{"formula": "LiGeTaO5", "sg": "P21/c", "case": "calculated at 600 K", "xc": "DFT (r2SCAN)", "cubic forces at classical thermal displacements percent of harmonic": 21, "four phonon percent of heat carrying phonons scattering": 14, "tunnelling percent of conductivity": 24}
{"formula": "BaTe3", "sg": "Cmcm", "xc": "DFT (LDA)", "calculated band gap [eV]": 0.00}
{"formula": "CoTiMoS6", "sg": "P2/m", "xc": "r2SCAN+rVV10", "formation energy [eV/atom]": -0.82}
{"formula": "CaSeBr", "sg": "C2/m", "xc": "r2SCAN+rVV10", "mean Bader charge (Ca) [e]": 1.53, "mean Bader charge (Se) [e]": -0.73, "mean Bader charge (Br) [e]": -0.80}
{"formula": "CsTmSiS4", "sg": "P212121", "case": "calculated at 600 K", "xc": "r2SCAN+rVV10", "median free path (heat carriers) [nm]": 5.2, "median speed (heat carriers) [km/s]": 1.5, "median lifetime (heat carriers) [ps]": 3.6}
{"formula": "Ca4Au3Si", "sg": "Pmm2", "xc": "DFT (r2SCAN)", "colour CIELAB (L*)": 76, "colour CIELAB (a*)": 1, "colour CIELAB (b*)": 13, "colour CIELAB (C*)": 13}
{"formula": "CaMgPH", "sg": "P63mc", "xc": "DFT (LDA)", "formation energy [eV/atom]": -0.88}
{"formula": "Na2Ni2PtO6", "sg": "C2/m", "xc": "r2SCAN+U shifted to the HSE06 gap", "refractive index at 589 nm (at 7° from c)": 2.17, "refractive index at 589 nm (along b)": 2.85, "refractive index at 589 nm (nearly perpendicular to the bc plane)": 3.23}
{"formula": "LuAsO3", "sg": "R3m", "xc": "DFT (r2SCAN)", "volume [Å³/atom]": 16.5}
{"formula": "NaBC4O8", "sg": "Cmcm", "xc": "DFT (r2SCAN)", "mean on site force constant (Na) [N/m]": 33, "mean on site force constant (B) [N/m]": 549, "mean on site force constant (C) [N/m]": 913, "mean on site force constant (O) [N/m]": 485}
{"formula": "Ni4PtZn5", "sg": "P4/mmm", "xc": "DFT (r2SCAN)", "states at the Fermi level per eV per atom of its element (Ni 3d)": 0.34, "states at the Fermi level per eV per atom of its element (Pt 5d)": 0.14, "states at the Fermi level per eV per atom of its element (Zn 3d)": 0.009}
{"formula": "TiZrSnS6", "sg": "Cm", "case": "-1.6% equibiaxial strain in (001)", "xc": "r2SCAN+D3(BJ)", "calculated band gap [eV]": 0.70}
{"formula": "chalcopyrite ZnSiAs2", "xc": "AMSET without the carriers' screening of phonons (r2SCAN's bands fitted to HSE06's, with spin-orbit coupling)", "share of polar phonons in the pure crystal's scattering of holes at 600 K [%]": 88, "ratio of the best axis's peak power factor with holes at 600 K by AMSET to the worst axis's at that doping": 1.1, "peak power factor with holes at 600 K by AMSET along the best axis [μW/(cm K²)]": 41.9, "conductivity with 10¹⁹ holes per cm³ at 600 K by AMSET [S/cm]": 123, "mobility with 10¹⁹ holes per cm³ at 600 K by AMSET [cm²/(V s)]": 77}
{"formula": "SiTe", "sg": "Cmc21", "case": "ultrathin sheet, 2-layer-thick film", "xc": "SevenNet-l3i5+D3(BJ) (machine-learned potential)", "remark": "doubtful", "cleavage energy [J/m2]": 0.35}
{"formula": "I-42d CuGaTe2(110) on P-3m1 SrMg2N2(10-11)", "xc": "r2SCAN+rVV10 with HSE06 band edges", "valence offset (film less substrate) [eV]": 0.785, "conduction offset (film less substrate) [eV]": -0.961}
{"formula": "Ba3As2S8", "sg": "R-3m", "xc": "r2SCAN+rVV10", "hole mass (in the ab plane) [m_e]": 0.69, "hole mass (along c) [m_e]": 7.2}